LiO2 (R-3m) | r2SCAN+rVV10 | conventional cell volume (hexagonal axes) 79.92 Å³ | number of atoms in the cell 9
monoclinic LaNa2S3ScSe (Pm, monoclinic) | AM05 | conventional cell volume (8 atoms) 187.3 Å³
rhombohedral Al2BiO6Ti (R32, rhombohedral) | GGA-PBEsol | conventional cell volume (hexagonal axes, 30 atoms) 301.7 Å³ | volume per atom 10.06 Å³
tetragonal CoFeMgSc3 (I4/mmm, tetragonal) | HSE (remark: doubtful: the cells may be in different spin or electronic states, so their differences needn't come from the stated change) | conventional cell volume 427.1 Å³ | number of atoms in the cell 24 | volume per atom 17.79 Å³
triclinic Li7Sn (P-1, triclinic) | r²SCAN | conventional cell volume (8 atoms) 151.8 Å³
tetragonal Ni4PtSi6W (P4mm, tetragonal) | SevenNet-l3i5 (machine-learned potential) | conventional cell volume (Z = 1) 153.1 Å³ | volume per atom 12.75 Å³
Cu2IrZn (P4/mmm) | BEEF-vdW | conventional cell volume 53.29 Å³ | number of atoms in the cell 4
CrVO4-type FeO4P | r2SCAN+U+rVV10 | conventional cell volume (24 atoms) 256.3 Å³
trigonal Al2O9Sr3Ti (P-3m1, trigonal) | GGA-PBEsol | conventional cell volume 167.6 Å³ | number of formula units Z 1
tetragonal C4NbTa5 (P4/m, tetragonal) | HSE | conventional cell volume 119.3 Å³ | number of formula units Z 1
monoclinic BiGeMg10 (C2, monoclinic) | SevenNet-0 (machine-learned potential) | conventional cell volume (24 atoms) 549.6 Å³
TiP2 (P6/mmm) | GGA-PBEsol | conventional cell volume (3 atoms) 42.02 Å³
tetragonal Ag2PtY3 (P4/mmm, tetragonal) | r²SCAN | conventional cell volume 137.4 Å³ | number of atoms in the cell 6
monoclinic CdCu2STe3Ti (Cm, monoclinic) | BEEF-vdW | conventional cell volume (Z = 2) 444.7 Å³
Zr2AgCd (P4/mmm) | rev-vdW-DF2 | conventional cell volume (4 atoms) 81.03 Å³
monoclinic CoPtRu2Si8 (P2/m, monoclinic) | PET-OMat-S (machine-learned potential) | conventional cell volume (12 atoms) 179.6 Å³
Ni7Rh2Cu2 (P-1) | r²SCAN | conventional cell volume 125.4 Å³ | number of formula units Z 1 | volume per atom 11.40 Å³
YN (P63/mmc) | r2SCANh | conventional cell volume 68.36 Å³ | number of formula units Z 2
Al(N3)Cl2 (C2/m) | r2SCAN+rVV10 | conventional cell volume (Z = 2) 198.1 Å³
Sc3Zn3N (Fd-3m) | r2SCAN+rVV10 | conventional cell volume (Z = 16) 1710 Å³
tetragonal AuCuY2 (P4/mmm, tetragonal) | HSE | conventional cell volume 89.46 Å³ | number of atoms in the cell 4
monoclinic KRbSn2 (C2/c, monoclinic) | r²SCAN | conventional cell volume 1344 Å³ | number of formula units Z 8
monoclinic HfN6Ti3Zr2 (C2/m, monoclinic) | SevenNet-0 (machine-learned potential) | conventional cell volume 261.3 Å³ | number of formula units Z 2
orthorhombic O3PdSr2 (Immm, orthorhombic) | LAK | conventional cell volume (12 atoms) 188.0 Å³